DFT results

compound	symmetry	theory	result
CdTe₂Zn	P4̄m2	r2SCAN+rVV10	conventional cell volume 124.9 Å³; number of atoms in the cell 4
Zn3Sb2As4	P21/c	DFT-r2SCAN	unit cell volume 1855 Å³; number of formula units Z 8
As₇Cu₉La₂Mn₃	P6̄	DFT-r2SCAN	conventional cell volume (21 atoms) 342.1 Å³
AgBa₆In₅	Cmmm	DFT-r2SCAN	unit cell volume 912.2 Å³; number of formula units Z 2
CH5FO4PSc	P212121	r2SCAN+rVV10	volume of the conventional unit cell (52 atoms) 511.2 Å³
Pb2HfNbO6	P4/mmm	DFT-PBEsol	volume of the unit cell 135.2 Å³; number of formula units Z 1
Cl₆InP	P312	rVV10	conventional cell volume (8 atoms) 203.7 Å³
HgMgP₄Si₂	I4̄	r2SCAN+rVV10	cell volume V 333.1 Å³; number of formula units Z 2
Ga₃Mn	P4₂/mnm	MACE-MPA-0 (machine-learned potential)	cell volume V 267.3 Å³; number of atoms in the cell 16
Ti4O7	P-1	DFT-r2SCAN	conventional cell volume 232.1 Å³; number of formula units Z 2; volume per atom 10.55 Å³
HfSe₈TiZr₂	P4̄m2	DFT-PBE	unit cell volume 282.5 Å³; number of formula units Z 1; volume per atom 23.54 Å³
GeLiP	R3m	PET-OMAD-S (machine-learned potential)	unit cell volume (hexagonal axes) 161.9 Å³; number of formula units Z 3; volume per atom 17.99 Å³
Hf₃O₈Sn	P4̄m2	SevenNet-l3i5 (machine-learned potential)	unit-cell volume 138.1 Å³; number of atoms in the cell 12
pentasodium aluminate (Na₅AlO₄)	P2₁/m	DFT-r2SCAN	unit-cell volume 247.0 Å³; number of formula units Z 2
C₃Hf₃MoN	Amm2	MS-PBEl	cell volume V 186.3 Å³; number of formula units Z 2; volume per atom 11.64 Å³
thorium dichloride (ThCl₂)	R3̄m	r2SCAN+rVV10	unit-cell volume (hexagonal axes, Z = 3) 233.3 Å³
BeSO4	I-4	DFT-PBE	unit cell volume 148.1 Å³; number of atoms in the cell 12; volume per atom 12.34 Å³
Mn₃MoSe₄	P4̄3m	MACE-MPA-0 (machine-learned potential)	volume of the conventional unit cell (8 atoms) 183.0 Å³
LaNaSSe	R3m	DFT-r2SCAN	volume of the conventional unit cell (hexagonal axes) 324.6 Å³; number of atoms in the cell 12
Cd₂Ni₃W	P4/mmm	SevenNet-0 (machine-learned potential)	volume of the unit cell 87.27 Å³; number of atoms in the cell 6; volume per atom 14.54 Å³
Sc2FeRu5B2	P4/mbm	DFT-r2SCAN	unit cell volume 258.0 Å³; number of formula units Z 2
InGaN2	P3m1	PET-MAD-S 1.6 (machine-learned potential)	unit cell volume 53.77 Å³; number of atoms in the cell 4
RbCN	Pmmn	r2SCAN+rVV10	volume of the conventional unit cell (Z = 2) 152.8 Å³
olivine-type CaGeMnO₄	-	r2SCAN+U	conventional cell volume (Z = 4) 367.6 Å³
Ga₂SSeTe	Cc	vdW-DF3-opt1	unit cell volume (20 atoms) 530.3 Å³; volume per atom 26.52 Å³
silver metagermanate (Ag₂GeO₃)	Cmc2₁	DFT-PBEsol	volume of the unit cell 336.1 Å³; number of atoms in the cell 24
Ba₂InLi₆	P3̄m1	DFT-PBEsol	unit cell volume 250.0 Å³; number of atoms in the cell 9; volume per atom 27.77 Å³
PaPu₂Te₆Tl₃	C2/m	r2SCAN+rVV10	cell volume V 854.6 Å³; number of formula units Z 2; volume per atom 35.61 Å³
B8Se12S3I6	P63/m	r2SCAN+rVV10	unit cell volume (58 atoms) 1650 Å³; volume per atom 28.45 Å³
SrFe(SO4)2	P-1	r2SCAN+U	cell volume V 153.2 Å³; number of atoms in the cell 12
N₄NbY₃	Cmmm	SevenNet-0 (machine-learned potential)	volume of the unit cell (Z = 2) 217.1 Å³
O₆Sn₅Zn	Pmm2	r2SCAN+D3(BJ)	unit cell volume (12 atoms) 205.5 Å³